Calculated properties

Within DFT (PBEsol), AgReO4 (space group I41/a) is found to have a volume of the conventional unit cell (Z = 4) of 323.0 Å³.

Ca2CdO6Se (space group R-3, No. 148) was studied in r2SCAN+D3(BJ)-ATM, where its volume of the unit cell (hexagonal axes, Z = 3) equals 357.8 Å³.

Mg3Y3Zn2Al (space group P-62m) was studied in HSEsol, where its volume of the conventional unit cell equals 204.7 Å³ and its number of formula units Z equals 1.

Within DFT (r2SCAN), O6RuSr4 (space group R-3c, No. 167) is found to have a conventional cell volume (hexagonal axes, 66 atoms) of 976.1 Å³.

CaI3In (space group Cmcm, No. 63) was studied in vdW-DF-cx, where its cell volume V equals 768.3 Å³ and its number of formula units Z equals 4.

Within DFT (PBEsol), half-Heusler MnPtSn is found to have a unit-cell volume of 229.1 Å³ and a number of formula units Z of 4.

Within PET-OMat-S (machine-learned potential), Au4Ni3 (space group Cm, No. 8) is found to have a conventional cell volume (Z = 2) of 209.0 Å³ and a volume per atom of 14.93 Å³.

CuInSSe (space group Pmm2, No. 25) was studied in DFT (r2SCAN), where its unit-cell volume equals 91.32 Å³ and its number of formula units Z equals 1.

AlCuIrZr (space group F-43m, No. 216) was studied in DFT (r2SCAN), where its cell volume (Z = 4) equals 248.7 Å³.

IrTi7 (space group Pm-3, No. 200) was studied in DFT (PBEsol), where its unit cell volume (Z = 1) equals 126.6 Å³.

Within GFN1-xTB (tight binding), PtS8W3 (space group P-6m2, No. 187) is found to have a cell volume of 202.5 Å³ and a number of formula units Z of 1.

Within DFT (PBEsol), Al2As5Ga3 (space group I-4m2, No. 119) is found to have a unit cell volume (20 atoms) of 455.8 Å³.

Al2CoY (space group Cmcm, No. 63) was studied in DFT (PBEsol), where its unit cell volume equals 275.2 Å³, its number of atoms in the cell equals 16 and its volume per atom equals 17.20 Å³.

Within DFT (PBEsol), Al2NP (space group P-4m2, No. 115) is found to have a volume of the conventional unit cell (4 atoms) of 59.03 Å³.

Within DFT (r2SCAN), GeIr2SiY (space group P4/nmm, No. 129) is found to have a volume of the unit cell (10 atoms) of 170.8 Å³.

CdHgSe2 (space group P-4m2) was studied in DFT (PBEsol), where its unit cell volume equals 114.5 Å³ and its number of atoms in the cell equals 4.

Within GFN1-xTB (tight binding), Mo3S8Ti (space group P-6m2, No. 187) (remark: doubtful: it relaxed to a cell whose proportions differ from the given one's by over 8%) is found to have a conventional cell volume of 213.5 Å³, a number of formula units Z of 1 and a volume per atom of 17.79 Å³.

Within r2SCAN+rVV10, KIn2PS2 (space group P-4m2) is found to have a unit cell volume of 155.8 Å³ and a number of atoms in the cell of 6.

Within r2SCAN+rVV10, LuYCl6 (space group R3) is found to have a unit-cell volume (hexagonal axes, Z = 3) of 695.5 Å³.

Pt2CuGa (space group I4/mmm) was studied in DFT (r2SCAN), where its volume of the unit cell equals 111.4 Å³ and its number of formula units Z equals 2.

Within MS1, PtV7 (space group I4/mmm, No. 139) is found to have a volume of the unit cell of 212.8 Å³ and a number of atoms in the cell of 16.

Within PET-OMAD-S (machine-learned potential), Mg2SSeTe2Zn2 (space group Pm, No. 6) is found to have a conventional cell volume of 210.8 Å³ and a number of formula units Z of 1.

O8Si3Zr (space group Cmmm, No. 65) was studied in r2SCAN+D3(BJ)-ATM, where its cell volume V equals 215.2 Å³ and its number of atoms in the cell equals 24.

Within SevenNet-l3i5 (machine-learned potential), RhBi2 (space group C2/m) is found to have a unit cell volume (Z = 4) of 309.3 Å³ and a volume per atom of 25.78 Å³.